GGA-PBE predicts that Ca5Ba (C2/m) has a cell volume V of 543.4 Å³ and a number of atoms in the cell of 12.
r²SCAN predicts that Ge3SiO8 (Immm) has a unit cell volume of 214.1 Å³ and a number of formula units Z of 2.
r²SCAN gives Ag2PbGeO4 (Ama2) a volume of the unit cell of 482.0 Å³ and a number of formula units Z of 4.
MACE-MPA-0 (machine-learned potential) gives Cd7S3Te4 (Imm2) a conventional cell volume (Z = 2) of 893.1 Å³.